DFT results

Crystal & Symmetry & Case & Theory & Remark & Result \\
\hline
Sc4CoNi2Cu & R-3m & - & r²SCAN & - & main component V_zz of the EFG tensor at Co 0.58 ×10²¹ V/m²; Co-site field-gradient asymmetry parameter 0.00; magnitude of C_Q(Co) 5.93 MHz; highest Co NQR frequency 1.27 MHz; main component V_zz of the EFG tensor at Ni -0.30 ×10²¹ V/m²; Ni-site field-gradient asymmetry parameter 0.00 \\
Ho3N2Se & P63/mmc & - & anisotropic Eliashberg theory in r²SCAN & - & anisotropic Eliashberg T_c (r2SCAN, with any spin-orbit correction) 0.0 K \\
Ir2VSi & P4/mmm & - & r²SCAN & - & average volume of iridium atoms by Bader partitioning 18.4 Å^3; average volume of vanadium atoms by Bader partitioning 10.0 Å^3; average volume of silicon atoms by Bader partitioning 7.0 Å^3 \\
ScMg2Rh4In & P4/mmm & - & r²SCAN & - & width of the hyperbolic frequency range 0.00 eV; mean imaginary part of the interband dielectric function from 800 to 2500 nm 26 \\
Au2RhIn & I-4m2 & - & r²SCAN & - & L* (CIELAB colour) 76; CIELAB a* (+ red, − green) 0.00; b* 4; C*_ab 4 \\
PtHfMoS6 & P3m1 & - & r²SCAN+rVV10 & - & density ρ 6.192 g/cm^3; average distance from each atom to its closest neighbor 2.448 angstrom; lattice parameter a 3.483 angstrom; c-axis lattice parameter 16.90 angstrom; average nearest-neighbor distance at the 6-coordinate Hf site 2.507 angstrom \\
Zr3NiIr2GaAl2 & Amm2 & - & r²SCAN & - & ρλ figure of merit along the worst transport axis 68.5 ×10⁻¹⁶ Ω m² \\
C40 TiSi2 & P6222 & - & r²SCAN & - & Ti 3d orbital occupancy per atom 3.2; normalized first moment of the occupied Ti 3d projected density of states about E_F -1.75 eV; Si 3p orbital occupancy per atom 2.8; normalized first moment of the occupied Si 3p projected density of states about E_F -3.79 eV \\
LaAgGa & Imm2 & - & r²SCAN & - & mean Bader effective charge Q_B of La 1.44 e; mean Bader effective charge Q_B of Ag -0.83 e; mean Bader effective charge Q_B of Ga -0.61 e \\
alpha-SnO & P4/nmm & Na on Sn's site next to interstitial H & HSE06 & - & pair binding energy (isolated defects minus complex) for Fermi energy at the valence band edge 0.57 eV; pair binding energy (isolated defects minus complex) for Fermi energy at mid-gap 0.57 eV; pair binding energy (isolated defects minus complex) for Fermi energy at the conduction band edge 0.57 eV; pair binding energy (isolated defects minus complex) for neutral pair from neutral constituents 1.19 eV \\
SrCaBi4O8 & Cm & - & r²SCAN+D3(BJ) & - & density ρ 7.458 g/cm^3; average distance from each atom to its closest neighbor 2.120 angstrom; lattice parameter a 19.10 angstrom; cell parameter along the b axis 4.292 angstrom; c-axis lattice parameter 5.944 angstrom; conventional unit-cell parameter β 94.16 deg \\
NbCoGe & P4/nmm & - & MACE-MPA-0 (machine-learned potential) & - & lowest zone-center optical phonon frequency (negative if imaginary) 84.79 cm⁻¹ \\
Ba3SiO5(001) (I4/mcm)/TaON(100) (P21/c) & - & - & r²SCAN+rVV10 & - & work of separation (WoS) 1.56 J/m^2; minimum interfacial distance 1.86 angstrom; interfacial dipole shift -4.16 eV \\
B20 NiSi & P213 & - & r²SCAN & - & DOS within ~0.2 eV of E_F 0.311 states/eV per atom \\
pyrite-type nickel disulphide & - & - & PBE+U & in its own antiferromagnetic order & magnetic moment per atom 0.00 Bohr magnetons per atom \\
YHg2Te & Cmcm & - & r²SCAN+rVV10 & - & modulus of rigidity (G) 19 GPa; Young's modulus of elasticity 52 GPa \\